Calculated properties

We ran r2SCAN+rVV10 on orthorhombic Rb<sub>4</sub>OSe [Fddd] and found that its electron effective mass along a is 0.33 mₑ, its electron effective mass along c is 0.33 mₑ and its effective electron mass in the b direction is 0.36 mₑ.

We ran GAM on substitutional cadmium on the copper site (CdCu) (site 1 of 2) in kesterite-type copper zinc tin selenide (25% Cd) and found that its calculated max. energy gap near E<sub>F</sub> is 0.523 eV and its calculated electronic gap between occupied and empty levels is 0.000 eV. In the lab, undoped Cu2ZnSnSe4 (I-4) shows a band gap of 1.05 eV (single crystal, electrolyte electroreflectance).

We ran r²SCAN on the (103) surface of BaBi3O4SeCl [P4/nmm] and found that its E<sub>surf</sub> is 0.4 J/m².

When a Bi<sub>4</sub>O<sub>7</sub>(010)/AgCd<sub>2</sub>GaS<sub>4</sub>(010) stack is calculated with r2SCAN+rVV10, the work of separation per unit area is 0.742 J/m², the minimum distance across the interface d<sub>min</sub> is 2.24 angstrom and the dipole-induced potential shift at the interface is -2.16 eV.

When aplowite (CoSO<sub>4</sub>·4H<sub>2</sub>O) is calculated with r2SCAN+U+rVV10, the formation enthalpy is -1.3 eV atom⁻¹.

When Ta on Hf's site in HfO2 [Pca21] is calculated with HSE (remark: some electrons of Ta_Hf(-3) may be the host's own; some electrons of Ta_Hf(-4) may be the host's own), the (3-/4-) transition level above the valence band is 5.53 eV and the (3-/4-) transition level below the conduction band is 0.56 eV.

When amorphous Si80Al20 oxynitride with 71% N is calculated with r2SCAN+rVV10 (remark: a learned potential made the glass; this method failed its lab check; its conductivities tend to be low), the Allen–Feldman thermal conductivity κ<sub>AF</sub> at T = 600 K is 1.69 W m-1 K-1.

We ran r2SCAN+rVV10 with HSE06 band edges on Ga<sub>2</sub>Te<sub>5</sub>(101)/ScPdSb(110) and found that its barrier height for holes going from Ga<sub>2</sub>Te<sub>5</sub> to ScPdSb is -1.09 eV and its barrier height for electrons going from ScPdSb to Ga<sub>2</sub>Te<sub>5</sub> is 0.00644 eV.